Computed values

Hf<sub>5</sub>Mn<sub>4</sub>Fe (P4/mmm) was studied in r²SCAN (remark: metallic, and in good metals electrons carry most of the heat), where its bulk over shear modulus equals 1.59, its longitudinal sound speed equals 3.88 km/s, its transverse sound speed equals 2.27 km/s, its mean sound speed equals 2.51 km/s, its Debye temperature equals 292 K and its minimum lattice thermal conductivity equals 0.71 W/(m K).
Tl<sub>3</sub>Y<sub>2</sub>ScTe<sub>6</sub> (C2/m) was studied in r2SCAN+rVV10, where its nearest neighbours (Sc–Te) equals 2.96 Å, its nearest neighbours (Y–Te) equals 3.07 Å and its nearest neighbours (Tl–Te) equals 3.40 Å.
Sr<sub>2</sub>SeS (R-3m) was studied in r2SCAN+rVV10, where its computed least direct gap equals 3.17 eV.
Within PBEsol, TiNbCo<sub>2</sub>Cu (Ama2) is found to have a longitudinal speed of sound in a polycrystal of 5.863 km/s, a transverse speed of sound in a polycrystal of 2.832 km/s and an elastic Debye temperature of 401.0 K.